Computed values

- cubic AlPdNiIn (#216): r²SCAN average distance an electron travels between collisions at 300 K 10.60 nm